crystal, space group, method, result
Ba3La2Cr2Ti3O15, #65, r2SCAN+U, electron effective mass along the c axis 0.72 m₀; electron effective mass along a 9.3 m₀
Rb2HoBiS4, P2/m, r2SCAN+rVV10, conduction-band effective mass along b 0.23 m₀; me* (8° from [100]) 0.55 m₀; electron mass 8° off the ab-plane normal 2.0 m₀